DFT results

- film of monoclinic Y2SiO5 (20-1) on bcc Nb (110): r²SCAN+rVV10 (remark: this method missed its lab check) film's static dielectric constant along the surface normal 11.0